First-principles data

U-Fe-Ga compound UFeGa (P-62m) / r²SCAN / net magnetic moment 0.61 μB per formula unit